DFT results

[r2SCAN meta-GGA] In2AgSc3 in P4/mmm: max. atomic-sphere spin moment ms = 0.36 μ_B
[r2SCAN+U] Mg2CrTa2O8 in P-1: m*h (20° off [1−10]) = 45 m₀
[r2SCAN meta-GGA] Ba2Au4InSi3 in P-4m2: calculated band gap with SOC = 0.00 eV
[r2SCAN meta-GGA] AlScCO in R-3m: bulk modulus B = 185 GPa
[r2SCAN meta-GGA] Ga4Zn3ScLa2 in P-4m2: minimum Zn–Ga interatomic distance = 2.48 Å, minimum Sc–Ga interatomic distance = 2.71 Å, minimum La–Zn interatomic distance = 3.30 Å
[HSE06 hybrid DFT] CaZnC2O6 in R-3, point defect Cl(O) (remark: further charges may be stable): E(+/-) - E_VBM = 4.14 eV, E_CBM - E(+/-) = 2.04 eV
[r2SCAN+rVV10] TiSeS in R3m: principal EFG component Vzz at the Ti site = -1.80 ×10²¹ V/m², η of the EFG at Ti = 0.00, Ti quadrupolar coupling constant CQ (absolute value) = 10.7 MHz, highest pure quadrupole resonance frequency of titanium = 2.30 MHz, principal EFG component Vzz at the Se site = -7.04 ×10²¹ V/m², η of the EFG at Se = 0.00
[r2SCAN meta-GGA] Au3TiLa2Ge4 in P-4m2: magnetic moment per atom = 0.11 μ_B/atom
[r2SCAN meta-GGA] AgSc2 in Pnma: volume-normalised absorption cross-section of a small spherical particle in water over 400–700 nm = 20 μm²/μm³, volume-normalised absorption cross-section of a small spherical particle in water over 700–1350 nm = 6.3 μm²/μm³
[r2SCAN+U] NiTi2O10P2 in P2_1/c: hole effective mass at 18 degrees from the direction perpendicular to the bc plane = 3.0 m₀, hole mass 18° off the c-axis = 6.3 m₀, mh* (∥ b) = 8.3 m₀
[EAM (force field)] Cu2Pt2Co in P-3m1: bulk modulus B = 170 GPa
[r2SCAN+U] PuLa3Cs3O8 in R-3m: principal EFG component Vzz at the Cs site = -18.6 ×10²¹ V/m², η of the EFG at Cs = 0.17, Cs quadrupolar coupling constant CQ (absolute value) = 1.54 MHz, highest pure quadrupole resonance frequency of cesium = 0.329 MHz, principal EFG component Vzz at the La site = 24.8 ×10²¹ V/m², η of the EFG at La = 0.19
[r2SCAN meta-GGA] CuPd6Sc5 in Immm: Drude plasma frequency = 4.90 eV, RMS Fermi velocity = 5.14 ×10⁵ m/s, ρλ = 11.2 ×10⁻¹⁶ Ω m², smallest intraband plasma frequency = 4.83 eV, ωp,max = 5.05 eV, ρλ product along the best axis = 10.6 ×10⁻¹⁶ Ω m²
[PET-OMAD-S (machine-learned potential)] Ir4Sb4Se3S in R3, at the lattice parameters of Ir4Bi4Se3S: minimum optical phonon frequency ω_min at the Γ point (imaginary modes negative) = 93.20 cm^-1
[r2SCAN+rVV10] RbAs2Cl8 in C2/m: electron density-of-states effective mass = 8.8 m₀, conduction band effective density of states Nc at 300 K = 6.5e+20 cm^-3, energy separation to the next conduction band of the same spin = 2.58 eV, hole effective mass mp* = 19 m₀, hole density-of-states effective mass = 11 m₀, valence band effective density of states Nv at 300 K = 9.5e+20 cm^-3
[r2SCAN meta-GGA] B substituting for Si at the sevenfold-coordinated CoSi2(001)/Si(001) interface, 1.69×10¹⁴ cm⁻² (remark: another sort of site lies lower; an idealized interface; this method failed its lab check): n-type SBH modulation by the interfacial dopant, relative to the undoped contact = 0.21 eV